1. Sr2Sb2Te [I4/mmm]: r2SCAN+rVV10 Sb quadrupolar coupling magnitude 623 MHz, Sb NQR frequency ν_NQR (highest line) 187 MHz, main component Vzz of the EFG tensor at Te 0.19 ×10²¹ V/m², Te-site field-gradient asymmetry parameter 0.00
2. NaAu3HfTe4 [P-43m]: SCAN electron band mass 0.10 m₀
3. LiCeC2N4 [P2_1/m]: r²SCAN total magnetic moment per atom 0.0 μB/atom
4. CaScS2F [P4/nmm]: r²SCAN E_hull 70 meV per atom, cohesive energy per atom 5.38 eV per atom, theoretical density 3.01 g/cm3
5. FeAsS [P21/c], (100) surface, ending in S over Fe: r²SCAN outward relaxation of surface S atoms relative to the slab center -0.12 Å
6. AlFeCsH6 [P312]: HSE06 calculated bandgap energy 3.0 eV
7. CaLaIr4Si4 [P4/mmm]: r²SCAN dNN(Ir–Si) 2.39 Å, dNN(Ca–Si) 3.16 Å, dNN(La–Si) 3.21 Å
8. ZrHf2S3Te3 [P3m1]: r2SCAN+rVV10 lowest ω_opt(Γ) (< 0 if imaginary) 17.63 cm⁻¹
9. Al2Au4AgMn [R-3m]: r²SCAN (remark: metallic, and in good metals electrons carry most of the heat) ratio of bulk to shear moduli (K/G) 6.90, longitudinal sound velocity 3.51 km/s, shear wave velocity 1.22 km/s, mean sound speed 1.39 km/s, Debye temperature 163 K, κph,min 0.51 W/(m·K)
10. KSrNb2O6F [Immm], at 300 K: r²SCAN median phonon group velocity (heat-carrying modes, κ_max direction) 2.7 km/s, median phonon lifetime (heat-carrying modes, κ_max direction) 1.5 ps
11. MgIn2S4 [Fd-3m], holes: HSE06+SOC thermoelectric power at 600 K and a carrier density of 1e+18 cm⁻³ 830 μV K⁻¹, thermoelectric power at 600 K and a carrier density of 1e+19 cm⁻³ 631 μV K⁻¹, thermoelectric power at 600 K and a carrier density of 1e+20 cm⁻³ 433 μV K⁻¹, thermoelectric power at 600 K and a carrier density of 1e+21 cm⁻³ 236 μV K⁻¹
12. ZrBaSe3 [C222_1]: r2SCAN+rVV10 Zr quadrupolar coupling magnitude 25.1 MHz, Zr NQR frequency ν_NQR (highest line) 7.49 MHz